tetragonal Nb5Ge3 by r2SCAN => energy above hull 0.0 meV/atom, cohesive energy 6.03 eV/atom, states at Fermi level 0.41 per eV per atom, unenhanced Sommerfeld coefficient 7.76 mJ/(mol K²), density 8.43 g/cm³ [expt.: density 8.55 g/cm³ (W5Si3 type, X-ray density)]
CeThSe2 [#141] by r2SCAN+rVV10 => energy above hull 12 meV/atom, cohesive energy 5.95 eV/atom, states at Fermi level 0.77 per eV per atom, unenhanced Sommerfeld coefficient 7.24 mJ/(mol K²), density 8.36 g/cm³, formation energy with spin-orbit coupling -1.920 eV/atom
SrPtP2 [#10] by r2SCAN => energy above hull 48 meV/atom, cohesive energy 4.60 eV/atom, states at Fermi level 0.08 per eV per atom, unenhanced Sommerfeld coefficient 0.76 mJ/(mol K²), density 6.58 g/cm³, formation energy with spin-orbit coupling -1.022 eV/atom
Rh [#194] by PBEsol+DMFT => electronic heat capacity coefficient γ 3.942 mJ/(mol K²) [expt.: Rh (fcc, Fm-3m): Sommerfeld coefficient 4.7 mJ/(mol K²)]